Computed values

Q: What does HSE06 hybrid DFT give for MgLa2Y (P4/mmm)?
A: The cell volume (Z = 1) is 135.3 Å³.

Task: estimate the DFT (PBEsol) result for Ba₂SbBr (R3̄m, rhombohedral).
Answer: cell volume (hexagonal axes, Z = 3) 485.5 Å³

Q: What does GFN1-xTB (tight binding) give for SiSn (R3m, rhombohedral)?
A: The cell volume (hexagonal axes) is 651.2 Å³ and the number of formula units Z is 12.

Q: What does DFT (PBEsol) give for NiGe (P2₁3, cubic)?
A: The cell volume (8 atoms) is 102.3 Å³ and the volume per atom is 12.79 Å³.

Task: estimate the r2SCAN meta-GGA result for CaYPd₆B (F4̄3m, cubic).
Answer: cell volume (Z = 4) 574.9 Å³

Task: estimate the r2SCAN meta-GGA result for Ca₂Lu₃Zn₂N₅ (I4/mmm, tetragonal).
Answer: cell volume (Z = 2) 339.8 Å³

Task: estimate the r2SCAN+rVV10 result for WSTe (R3m, rhombohedral).
Answer: cell volume (hexagonal axes, Z = 3) 192.2 Å³

Q: What does DFT (PBE) give for rock-salt TiC?
A: The cell volume (Z = 4) is 81.10 Å³.

Task: estimate the r2SCAN+rVV10 result for C4H16Cl4FeN2 (P21/c).
Answer: cell volume (Z = 4) 1194 Å³

Task: estimate the r2SCAN+rVV10 result for Ni₅Be₃BiTe (P4/nmm, tetragonal).
Answer: cell volume (Z = 2) 270.8 Å³

Q: What does r2SCAN+rVV10 give for Ti3Tc2Ag (P4/mmm)?
A: The cell volume (Z = 1) is 92.88 Å³.

Task: estimate the HSE06 hybrid DFT result for ErPdBi (F4̄3m, cubic).
Answer: cell volume (Z = 4) 293.9 Å³

Task: estimate the r2SCAN meta-GGA result for KLaBe₂Si₂ (P3̄m1, trigonal).
Answer: cell volume (Z = 1) 134.8 Å³

Q: What does r2SCAN meta-GGA give for Zr3TiTe4 (P-6m2)?
A: The cell volume is 188.6 Å³ and the number of atoms in the cell is 8.

Task: estimate the MACE-MPA-0 (machine-learned potential) result for Pb₂SeTe (P3m1, trigonal).
Answer: cell volume 165.8 Å³, number of formula units Z 1 and volume per atom 41.44 Å³

Q: What does MACE-MPA-0 (machine-learned potential) give for Cs₄CrTe₄ (I4̄2m, tetragonal)?
A: The cell volume (18 atoms) is 920.4 Å³.

Task: estimate the GFN1-xTB (tight binding) result for CdZnGa₄O₈ (F4̄3m, cubic).
Answer: cell volume (56 atoms) 665.6 Å³ and volume per atom 11.89 Å³

Q: What does r2SCAN meta-GGA give for Ti₅GaSb₂ (I4/mcm, tetragonal)?
A: The cell volume (Z = 4) is 563.5 Å³.

Q: What does DFT (PBE) give for rock-salt ZrC (Fm3̄m, cubic)?
A: The cell volume is 103.9 Å³ and the number of atoms in the cell is 8.

Q: What does HSE06 hybrid DFT give for PtTeSe (P3m1, trigonal)?
A: The cell volume is 69.59 Å³ and the number of atoms in the cell is 3.

Q: What does r2SCAN meta-GGA give for WO2 (Fm-3m)?
A: The cell volume (12 atoms) is 117.9 Å³ and the volume per atom is 9.825 Å³.

Q: What does DFT (PBE) give for CaCdGe (P4/nmm)?
A: The cell volume is 145.6 Å³ and the number of formula units Z is 2.

Q: What does r2SCAN+rVV10 give for SrPb₂CdCl₈ (P2/m, monoclinic)?
A: The cell volume (12 atoms) is 356.2 Å³.

Task: estimate the optB88-vdW result for HfTa₂CN₂ (I4mm, tetragonal).
Answer: cell volume 135.9 Å³ and number of atoms in the cell 12